Computed values

formula; symmetry; functional; remark; result
Hf2MnCo3; P63/mmc, No. 194; LDA; not the ground state; total spin moment 0.00 μB per formula unit
CsCoCl3; P63/mmc, No. 194; PBEsol+U; other calculations of this phase find no net moment; total magnetic moment 2.96 μB/formula unit